PET-OMAD-S (machine-learned potential) gives GeBiSbTe4 (P2) a conventional cell volume (Z = 2) of 443.6 Å³.

DFT (PBE) predicts that TaVO5 (I4mm) has a conventional cell volume of 239.9 Å³ and a number of formula units Z of 2.

r2SCAN+rVV10 predicts that SrRh2Se4 (Pnma) has a conventional cell volume (28 atoms) of 581.8 Å³.

r2SCAN meta-GGA predicts that LaGaSe2 (Pmn2_1) has a conventional cell volume (8 atoms) of 200.6 Å³ and a volume per atom of 25.07 Å³.

r2SCAN meta-GGA predicts that Zr3Fe8Cu (R3m) has a conventional cell volume (hexagonal axes, Z = 3) of 510.8 Å³.

r2SCAN meta-GGA gives Mn2Ni2RhBi4 (P4_2/m) a conventional cell volume (18 atoms) of 391.3 Å³ and a volume per atom of 21.74 Å³.

RPBE predicts that ordered HgTe0.5Se0.5 (P-4m2) has a conventional cell volume of 140.8 Å³ and a number of atoms in the cell of 4.

r2SCAN meta-GGA gives Ba2LaCeTi2N6 (P2_1) a conventional cell volume (Z = 2) of 422.4 Å³.

r2SCAN meta-GGA gives Hf2TiN3 (I4/mmm) a conventional cell volume of 132.2 Å³, a number of atoms in the cell of 12 and a volume per atom of 11.02 Å³.

rev-vdW-DF2 gives MgSnO2 (P4mm) a conventional cell volume (12 atoms) of 197.9 Å³.

PBEsol+D3(BJ) predicts that LiBeSb (P6_3mc) has a conventional cell volume (Z = 2) of 93.76 Å³.

DFT (PBE) gives Gd4P2Se3 (Immm) a conventional cell volume of 488.9 Å³ and a number of atoms in the cell of 18.

DFT (PBEsol) predicts that Mo2Pd5Ir (Amm2) has a conventional cell volume (16 atoms) of 232.1 Å³ and a volume per atom of 14.51 Å³.

DFT (PBE) predicts that ErCr6In6 (Cmmm) has a conventional cell volume of 508.6 Å³ and a number of atoms in the cell of 26.

r2SCAN+rVV10 predicts that rock-salt ScC has a conventional cell volume (Z = 4) of 101.8 Å³.

PET-OMAD-S+D3(BJ) (machine-learned potential) gives ScAl2N3 (Cmc21) a conventional cell volume of 268.3 Å³ and a number of atoms in the cell of 24.

r2SCAN meta-GGA gives SrCuRuGe2 (I-4m2) a conventional cell volume of 189.8 Å³, a number of atoms in the cell of 10 and a volume per atom of 18.98 Å³.

r2SCAN+rVV10 gives RbAlBr6 (P1) a conventional cell volume (Z = 1) of 275.9 Å³ and a volume per atom of 34.49 Å³.

r2SCAN meta-GGA gives Ba6HfO8 (Fm-3m) a conventional cell volume of 1246 Å³ and a number of formula units Z of 4.

r2SCAN meta-GGA predicts that wurtzite CdS (P6_3mc) has a conventional cell volume of 101.9 Å³ and a number of atoms in the cell of 4.

r2SCAN meta-GGA gives K2ClI (P4/mmm) a conventional cell volume of 154.9 Å³ and a number of formula units Z of 1.

DFT-LDA gives PbSiP2 (P3m1) a conventional cell volume (4 atoms) of 101.0 Å³.

HSE06 hybrid DFT predicts that Zr5Zn2C3 (R-3m) has a conventional cell volume (hexagonal axes, 30 atoms) of 491.3 Å³.

DFT (PBEsol) gives ZrTiSi2 (P2_1/m) a conventional cell volume of 127.9 Å³ and a number of formula units Z of 2.